Within r2SCAN+rVV10, CrCu₈ [I4/mmm] is found to have a unit-cell volume (Z = 2) of 211.2 Å³.